* Zn2SnSiSb2P2 (P1, #1): MS-B86bl energy of mixing from Zn2SnSiP4 and Zn2SnSiSb4 in the I-4 structure 32.54 meV/atom